DFT results

- rhombohedral BaTiO3(10-10) slab in R3m, half a layer of O termination above BaTiO, from the bulk band edges: r2SCAN surface ionization energy 6.3 eV
- Zr2N2O in C2/m, (001) surface, 12.2 Å film: HSE06 surface ionization energy 6.0 eV
- Sr2SnO4(010) slab in Cmce, O termination above Sr, from the bulk band edges: r2SCAN surface ionization energy 4.5 eV
- K2CuF4(001) slab in Cmce, F termination above K2CuF2, from the bulk band edges: HSE06 surface ionization energy 7.5 eV
- cubic BaF2(110) slab in Fm-3m, half a layer of BaF2 termination above BaF2, from the bulk band edges: r2SCAN surface ionization energy 7.3 eV
- BiAsO4(011) slab in P21/c, O termination above O and BiAs, from the bulk band edges: r2SCAN surface ionization energy 7.9 eV
- BeHgZn2S4(11-20) slab in R3m, 3.8 Å film: r2SCAN surface ionization energy 6.5 eV
- RuGa3(001) slab in P42/mnm, RuGa termination above Ga, from the bulk band edges: HSE06 surface ionization energy 4.7 eV
- SrYAlTiO6 in Pc, (010) surface: r2SCAN surface ionization energy 6.0 eV
- Tl2S2Te(110) slab in Cmc21, 17.8 Å film: r2SCAN+rVV10 surface ionization energy 4.6 eV
- antifluorite Li2Se in Fm-3m, (110) surface, ending in half a plane of Li2Se over Li2Se, from the bulk band edges: r2SCAN surface ionization energy 5.4 eV
- CdHg2Se2Te in Cmc21, (100) surface, 19.8 Å film: HISS surface ionization energy 6.0 eV